compound, space group, functional, result
tetragonal CaPt₃B, P4mm, GGA-PBEsol, cell volume V 77.04 Å³; number of atoms in the cell 5
BaAlGe, P-6m2, r²SCAN, volume of the conventional unit cell (3 atoms) 85.41 Å³
cubic CaIn₃, Fm-3m, PET-OMAD-S (machine-learned potential), volume of the conventional unit cell 415.6 Å³; number of formula units Z 4; volume per atom 25.97 Å³
B1 ScN, -, r2SCAN+SOC, conventional cell volume 91.57 Å³; number of formula units Z 4
hexagonal CaMoN₂, P6₃/mmc, r²SCAN, unit cell volume (Z = 2) 89.76 Å³; volume per atom 11.22 Å³
tetragonal CdPbSe₂, P4/mmm, r²SCAN, volume of the conventional unit cell 105.2 Å³; number of atoms in the cell 4; volume per atom 26.31 Å³
VS2, P63/mmc, PBE+D3(BJ), unit cell volume 95.54 Å³; number of formula units Z 2
trigonal MgAl₂SnO₆, P-3m1, LDA, cell volume V 107.5 Å³; number of atoms in the cell 10
hexagonal VIrSi, P-62m, PET-OMat-S (machine-learned potential), unit cell volume (Z = 3) 126.0 Å³
tetragonal MgZn₂S₂Se, I-4m2, GGA-PBEsol, unit cell volume (12 atoms) 255.4 Å³
rhombohedral CuScO₂, R-3m, PET-OMat-S (machine-learned potential), volume of the unit cell (hexagonal axes) 132.7 Å³; number of formula units Z 3
M-Nb₂O₅, I4/mmm, HSE06, volume of the unit cell (112 atoms) 1574 Å³; volume per atom 14.06 Å³
orthorhombic Sr₂OBr₂, Ibam, r2SCAN+rVV10, volume of the conventional unit cell (Z = 4) 537.8 Å³
TiMo3, R-3m, MACE-MPA-0 (machine-learned potential), unit cell volume (hexagonal axes) 190.4 Å³; number of atoms in the cell 12
cubic Li₂PtSb, F-43m, GGA-PBE, unit cell volume 260.9 Å³; number of atoms in the cell 16; volume per atom 16.30 Å³
P-Ti₃AlC, -, r²SCAN, volume of the unit cell 72.36 Å³; number of atoms in the cell 5
Sn3GeS4, Pm, rVV10, volume of the conventional unit cell 200.3 Å³; number of formula units Z 1
La4Mn3RuSi4, P-4m2, r2SCAN+rVV10, volume of the conventional unit cell 257.2 Å³; number of atoms in the cell 12; volume per atom 21.43 Å³
trigonal Cs₂HfF₆, P-3m1, GGA-PBE, cell volume V (9 atoms) 189.8 Å³; volume per atom 21.09 Å³
Ag2GaAlO4, Pmma, SG4, cell volume V (16 atoms) 182.9 Å³
orthorhombic ZnGe₂O₅, Cmcm, SevenNet-l3i5 (machine-learned potential), cell volume V (Z = 4) 358.2 Å³; volume per atom 11.19 Å³
orthorhombic RaCu₄Se₃, Cmcm, r²SCAN, conventional cell volume (Z = 4) 661.8 Å³
ZnPbO3, R32, GGA-PBEsol, unit cell volume (hexagonal axes) 369.9 Å³; number of formula units Z 6; volume per atom 12.33 Å³
tetragonal ordered Zr₂Si₀.₅Ge₀.₅, I422, LDA, cell volume V (12 atoms) 224.2 Å³
rhombohedral SrBiFeTiO₆, R3, r2SCAN+U, unit cell volume (hexagonal axes) 372.0 Å³; number of atoms in the cell 30; volume per atom 12.40 Å³
WTe2, R3m, HSE06+D3, unit cell volume (hexagonal axes) 209.2 Å³; number of formula units Z 3
trigonal MoSeTe, P-3m1, PBE+D2, unit cell volume (6 atoms) 137.0 Å³
rhombohedral TlAgO₂, R-3m, r2SCAN+rVV10, conventional cell volume (hexagonal axes) 192.4 Å³; number of formula units Z 3
tetragonal LiZnSbO₄, I-4, PBEsol+U, volume of the unit cell (14 atoms) 191.3 Å³; volume per atom 13.66 Å³
Co3Al2Si3O12, Ia-3d, vdW-DF2, cell volume 1610 Å³; number of formula units Z 8
tetragonal B₁₀F₁₂, I4₁/a, r2SCAN+rVV10, volume of the conventional unit cell 1037 Å³; number of formula units Z 4
cubic SrPtGe, P2₁3, r2SCAN+D3(BJ)+SOC, unit-cell volume (Z = 4) 285.6 Å³